Computed values

formula & space group & method & result \\
\hline
Y$_6$InS$_4$ & #63 & r2SCAN & interband part of Im ε(ω) at a photon energy of 3 eV 5.2; interband part of Im ε(ω) at a photon energy of 5 eV 4.2 \\
Mg$_2$IrP & #38 & r2SCAN & interband part of Im ε(ω) at a photon energy of 3 eV 11; interband part of Im ε(ω) at a photon energy of 5 eV 4.8 \\
ScZr2B6 & P6/mmm & r2SCAN & interband part of Im ε(ω) at a photon energy of 0.5 eV 6.3; interband part of Im ε(ω) at a photon energy of 0.75 eV 8.4; interband part of Im ε(ω) at a photon energy of 1 eV 7.0; interband part of Im ε(ω) at a photon energy of 1.25 eV 8.9; interband part of Im ε(ω) at a photon energy of 1.5 eV 12; interband part of Im ε(ω) at a photon energy of 2 eV 15 \\
Ce$_2$TiReN$_6$ & #14 & r2SCAN & interband part of Im ε(ω) at a photon energy of 0.5 eV 16; interband part of Im ε(ω) at a photon energy of 0.75 eV 13; interband part of Im ε(ω) at a photon energy of 1 eV 11; interband part of Im ε(ω) at a photon energy of 1.25 eV 14; interband part of Im ε(ω) at a photon energy of 1.5 eV 17; interband part of Im ε(ω) at a photon energy of 2 eV 18 \\
Sr$_3$Ga$_4$Al$_2$ & #12 & r2SCAN & interband part of Im ε(ω) at a photon energy of 3 eV 15; interband part of Im ε(ω) at a photon energy of 5 eV 4.3 \\
Y$_3$Ir$_2$PdIn$_3$ & #189 & r2SCAN & interband part of Im ε(ω) at a photon energy of 3 eV 14; interband part of Im ε(ω) at a photon energy of 5 eV 6.7 \\
Hf$_5$Sn$_4$ & #193 & r2SCAN & interband part of Im ε(ω) at a photon energy of 0.5 eV 40; interband part of Im ε(ω) at a photon energy of 0.75 eV 29; interband part of Im ε(ω) at a photon energy of 1 eV 29; interband part of Im ε(ω) at a photon energy of 1.25 eV 24; interband part of Im ε(ω) at a photon energy of 1.5 eV 20; interband part of Im ε(ω) at a photon energy of 2 eV 20 \\
BaPt$_3$GeSb & #63 & r2SCAN & interband part of Im ε(ω) at a photon energy of 3 eV 12; interband part of Im ε(ω) at a photon energy of 5 eV 6.4 \\